Computed values

## Nb2B [I4/mcm, No. 140]
DFT-r2SCAN results
cell volume V: 164.9 Å³
number of formula units Z: 4

## VIrSi [F-43m, No. 216]
DFT (LDA) results
unit cell volume: 180.7 Å³
number of atoms in the cell: 12

## Ac2C2N [I4_1/amd, No. 141]
r2SCAN+rVV10 results
cell volume (Z = 8): 790.0 Å³
volume per atom: 19.75 Å³

## Sr4CaZn [P4/mmm, No. 123]
r2SCAN+SOC results
unit cell volume (Z = 1): 267.4 Å³
volume per atom: 44.56 Å³

## Mg2SnSiN4 [I-4, No. 82]
DFT-r2SCAN results
unit cell volume: 194.9 Å³
number of atoms in the cell: 16

## Mg2V2O7 [C2/c, No. 15]
DFT-HSE06 results
volume of the conventional unit cell: 590.9 Å³
number of formula units Z: 4

## Nb6MnIn [Pm-3, No. 200]
DFT-r2SCAN results
unit cell volume (Z = 1): 139.4 Å³

## Y6Al5InO18 [Cm]
DFT-r2SCAN results
unit cell volume: 721.4 Å³
number of atoms in the cell: 60

## SnGe2SiO8 [Imm2, No. 44]
DFT-PBEsol results
volume of the conventional unit cell: 233.1 Å³
number of formula units Z: 2
volume per atom: 9.714 Å³

## C6H8B2Te4 [P-1, No. 2]
r2SCAN+D3(BJ) results
unit cell volume: 330.7 Å³
number of formula units Z: 1

## Cs2GaH4Cl [P4/mmm, No. 123]
DFT-r2SCAN results
unit cell volume (8 atoms): 217.0 Å³

## NiAs-type BaO
rigid-ion Morse (force field) results
cell volume V (Z = 2): 83.55 Å³
volume per atom: 20.89 Å³

## SiGe7 [P-43m, No. 215]
GFN1-xTB (tight binding) results
unit cell volume: 192.1 Å³
number of formula units Z: 1
volume per atom: 24.01 Å³

## ThZrN2S [P3m1, No. 156]
DFT-r2SCAN results
cell volume V (5 atoms): 85.15 Å³

## HfZr2Cu3Al3 [Amm2, No. 38]
DFT-r2SCAN results
conventional cell volume: 294.3 Å³
number of atoms in the cell: 18
volume per atom: 16.35 Å³

## perovskite-type LuRh3B
PET-OMAD-S (machine-learned potential) results
unit cell volume: 70.11 Å³
number of formula units Z: 1
volume per atom: 14.02 Å³